Calculated properties

D022 NbAl3 by rev-vdW-DF2 => unit cell volume (Z = 2) 127.0 Å³
TlGaBi2 in P4/mmm by GGA-PBE => unit cell volume 118.6 Å³, number of formula units Z 1, volume per atom 29.64 Å³
BaSr3HfTiO8 in Amm2 by r²SCAN => unit cell volume 413.6 Å³, number of formula units Z 2
Mn3Co4Pt in P-4m2 by r²SCAN (remark: doubtful) => unit cell volume 100.4 Å³, number of atoms in the cell 8